With DFT (r2SCAN), we obtain for RbMgSn [C2/m] a field gradient Vzz (Rb) of -1.37 ×10²¹ V/m², a field gradient's asymmetry (Rb) of 0.84, a quadrupole coupling size (Rb) of 4.43 MHz, a highest NQR line (Rb) of 2.46 MHz, a field gradient Vzz (Mg) of 1.79 ×10²¹ V/m² and a field gradient's asymmetry (Mg) of 0.45.

With DFT (r2SCAN), we obtain for neutral Cu on the Mn site in stannite-type CuMn<sub>2</sub>InSe<sub>4</sub> [I-42m] (cell size N<sub>atoms</sub> = 32) a mean outward shift of the defect site's first shell of neighbours of -0.096 Å and a largest shift of a host atom of 0.101 Å.

With DFT (r2SCAN), we obtain for ordered Cs<sub>0.5</sub>K<sub>0.5</sub>C [Pnma] a bulk over shear modulus of 2.70, a longitudinal sound speed of 3.14 km/s, a transverse sound speed of 1.56 km/s, a mean sound speed of 1.75 km/s, a Debye temperature of 174 K and a minimum lattice thermal conductivity of 0.38 W/(m K).

Calculations on Ba<sub>7</sub>Ta<sub>3</sub>O<sub>15</sub> [P1] with r2SCAN and HSE06 yield a strongest infrared line of 297 cm-1, a strongest infrared line's intensity of 1213 km/mol, a total infrared intensity of 20987 km/mol and a highest polar longitudinal frequency of 804 cm-1.

Calculations on wolframite-type ScTaO<sub>4</sub> with hybrid DFT (HSE06) yield a calculated band gap of 5.75 eV.

Calculations on Li<sub>3</sub>LaBi<sub>2</sub> [P-3m1] with HSE06 + SOC yield a undoped Seebeck coefficient (a, 300 K) of -33 μV/K, a undoped Seebeck coefficient (a, 600 K) of -39 μV/K, a undoped Seebeck coefficient (a, 900 K) of -39 μV/K, a undoped Seebeck coefficient (c, 300 K) of 5 μV/K, a undoped Seebeck coefficient (c, 600 K) of 27 μV/K and a undoped Seebeck coefficient (c, 900 K) of 51 μV/K.

With vdW-DF3-opt1, we obtain for InGeGaTe<sub>3</sub> [P3m1] a density of states within about 0.2 eV of the Fermi level of 0.423 states/eV per atom.

With r2SCAN+SOC, we obtain for Ir on the Ti site in AlB2-type TiB<sub>2</sub> [P6/mmm] (1/8 substitution) a substitution energy of 4.85 eV.

Calculations on ordered Cd<sub>0.5</sub>Zn<sub>0.5</sub>S [R3m] with DFT (r2SCAN) yield a mean Bader basin volume (Cd) of 19.8 Å³, a mean Bader basin volume (Zn) of 13.9 Å³ and a mean Bader basin volume (S) of 27.9 Å³.

Calculations on Ba<sub>2</sub>MgHgO<sub>4</sub> [P2/m] with PBEsol+SOC yield a calculated band gap of 1.86 eV.

With DFT (r2SCAN), we obtain for Sr3In4Ge2 [C2/m] an interband ε2 (3 eV) of 16 and an interband ε2 (5 eV) of 4.4.

Calculations on electrons in normal spinel Mg2SnO4 [Fd-3m] with HSE06 + SOC yield a highest power factor over relaxation time (300 K) of 2.3 ×10¹⁰ W/(m K² s), a highest power factor over relaxation time (600 K) of 6.4 ×10¹⁰ W/(m K² s) and a highest power factor over relaxation time (900 K) of 11 ×10¹⁰ W/(m K² s).

Calculations on Ba2BiAlS5 [Cmc21] with r2SCAN+rVV10 yield a shear modulus of 23.8 GPa, a Young's modulus of 61.2 GPa, a Poisson ratio of 0.28, a density of 4.67 g/cm³, a hydrostatic bulk modulus of 46.8 GPa and a universal anisotropy index of 0.72.

With DFT (r2SCAN), we obtain for Ba<sub>4</sub>CoI<sub>2</sub>O<sub>12</sub> [R-3m] an electron density of states mass of 0.53 m_e, an effective density of conduction states at 300 K of 9.7e+18 per cm³, a distance to the next conduction band of its spin of 0.28 eV, a hole mass of 11 m_e, a hole density of states mass of 9.6 m_e and an effective density of valence states at 300 K of 7.4e+20 per cm³.

With r2SCAN+rVV10 shifted to the HSE06 gap, we obtain for KPtPaSe3 [Cmcm] a calculated onset above band gap of 0.26 eV, a direct absorption at 589 nm of 10 per μm and an efficiency of an ideal solar cell 0.5 μm thick by direct absorption of 25.7 %.

Calculations on Ag<sub>3</sub>Cu<sub>3</sub>P<sub>2</sub>S<sub>8</sub> [P1] with DFT (r2SCAN) yield a rms displacement at 298 K (P, a) of 0.088 Å, a rms displacement at 298 K (P, b) of 0.092 Å, a rms displacement at 298 K (P, c) of 0.091 Å, a rms displacement at 298 K (S, a) of 0.105 Å, a rms displacement at 298 K (S, b) of 0.117 Å and a rms displacement at 298 K (S, c) of 0.109 Å.